DFT-r2SCAN gives ordered BaS0.8Se0.2 (C2/m) a volume of 33.8 A^3/atom. DFT-HSE06 gives Nb2MoGe2 (P4/mbm) a volume of 16.0 A^3/atom. DFT-r2SCAN predicts that Ba2LuPO6 (Fm-3m) (ε_biax = +1.6% in the (001) plane) has a volume of 12.9 A^3/atom. vdW-DF3-opt2 gives Zr2CoNiBi2 (P-4m2) a volume of 19.9 A^3/atom. r2SCAN+rVV10 gives Sc2S (P4/nmm) a volume of 20.4 A^3/atom. DFT-r2SCAN predicts that AlCrRhO6 (P42nm) has a volume of 9.6 A^3/atom. DFT-PBEsol gives In4PSb3 (P3m1) a volume of 32.2 A^3/atom. DFT-r2SCAN gives Au2AlSn (R-3m) a volume of 19.6 A^3/atom. DFT-r2SCAN gives ordered Sr0.25Ca0.75Ge (Cm) (uniaxially strained by -1% along [100]) a volume of 25.6 A^3/atom. DFT-r2SCAN predicts that ZrSn2 (Fddd) has a volume of 22.8 A^3/atom. DFT-r2SCAN gives Sc3Pd4Ge2Si2 (Immm) a volume of 16.5 A^3/atom. DFT-PBEsol gives TiVO4 (C2/m) a volume of 11.5 A^3/atom. vdW-DF2 predicts that BaPb2Te3 (P-3m1) has a volume of 41.6 A^3/atom. DFT-PBEsol gives Fe7Co2Al3 (Immm) (Immm chemical order, 33% hetero-pairs) a volume of 11.2 A^3/atom. r2SCAN+rVV10 predicts that Mg2TiN2 (P-3m1) has a volume of 12.0 A^3/atom. MACE-MPA-0 (machine-learned potential) predicts that Mn3Zn11 (Immm) (ε_biax = -2% in the (001) plane) has a volume of 14.5 A^3/atom.